With r2SCAN+U+rVV10, we obtain for Cl8FeMn3 in C2/m, no. 12 an effective hole mass for density of states calculations of 7.6 m_e, a valence-band effective DOS at room temperature of 5.2e+20 cm^-3 and a VB1–VB2 splitting in the spin channel of the VBM of 0.00 eV.
Calculations on CdHg3H4Br4 in P1 with LDA yield a calculated band gap of 1.70 eV.
With r2SCAN, we obtain for LaAsO4 in I41/a an avg. on-site spring constant k of La of 184 N/m, an avg. on-site spring constant k of As of 752 N/m and an avg. on-site spring constant k of O of 243 N/m.
Calculations on CaAcZnGa in F-43m with r2SCAN yield a calculated band gap of 0.00 eV.
Calculations on CdTe3Zn2 in Cc, no. 9 with r2SCAN+SOC yield an intrinsic conductivity per unit relaxation time (σ/τ) at T = 900 K of 0.0011 ×10¹⁸ per Ω m s.
With r2SCAN, we obtain for As3Ca2InNi4 in P-4m2, no. 115 a shear modulus μ of 41.4 GPa, a Young's modulus of 110 GPa, a Poisson's ratio σ of 0.32, a density ρ of 6.47 g cm⁻³, a bulk modulus of 104 GPa and a universal elastic anisotropy index of 0.17.
With r2SCAN, we obtain for CuMgO2 in I41/amd an atomic volume of 9.7 A^3/atom.
Measurements on C8Rb (Fddd) find a Debye temperature of 361.9 K (calorimetric, low-temperature calorimetry). With PBE0, we obtain for rubidium-intercalated graphite (C8Rb) a ΘD of 763 K.
Calculations on MoN4Zn4 in P1, no. 1 with r2SCAN yield an enthalpy of formation of -0.27 eV atom⁻¹.
With rev-vdW-DF2, we obtain for Ni2AuIn in P4/mmm (on the lattice of Pd2AuIn) a softest optical mode frequency at q = 0 (negative if unstable) of 56.79 cm⁻¹.
With vdW-DF3-opt1, we obtain for Al5AsN2P2 in I-4m2, no. 119 (pressure: 3 GPa) a calculated band gap of 1.20 eV.
With r2SCAN, we obtain for Al2FeIr in Fm-3m, no. 225 a number of electrons in occupied 3d states per Fe atom of 7.1, an occupied Fe 3d band centre relative to EF of -1.26 eV, a number of electrons in occupied 5d states per Ir atom of 8.2, an occupied Ir 5d band centre relative to EF of -3.37 eV, a number of electrons in occupied 3p states per Al atom of 2.2 and an occupied Al 3p band centre relative to EF of -4.35 eV.
With HSE06+SOC, we obtain for InP3Si in Pnma, no. 62 a ni at room temperature of 1e+15 cm^-3, a ni at 600 K of 4e+17 cm^-3 and a ni at 900 K of 4e+18 cm^-3.
With r2SCAN+D3(BJ)-ATM, we obtain for a (010)-oriented Au4CuGa surface in Cmmm, no. 65 (21.7-Å-thick slab) a calculated band gap of 0.00 eV.
With r2SCAN+rVV10 with HSE06 band edges, we obtain for P4/nmm PrOI(001) on Pn-3m Cu2O(110) (remark: 4f levels left out) a valence band offset ΔEv (positive if lower in Cu2O) of -2.66 eV and a conduction band offset ΔEc (positive if lower in Cu2O) of -0.292 eV.
Calculations on electrons in In4SnS8 in R3m with r2SCAN+SOC (remark: The undoped crystal's own electrons and holes change the coefficient by 10 μV/K or more up to 10¹⁸ per cm³ at 900 K, and the second set's often at heavier doping and lower temperature too. Those values hang on the gap, and on giving electrons and holes the same relaxation time. r2SCAN usually makes a gap too narrow. HSE06 gives these bands a gap of 1.26 eV) yield a highest power factor normalised by the relaxation time at room temperature of 1.6 ×10¹⁰ W/(m K² s), a highest power factor normalised by the relaxation time at 600 K of 4.3 ×10¹⁰ W/(m K² s) and a highest power factor normalised by the relaxation time at 900 K of 7.7 ×10¹⁰ W/(m K² s).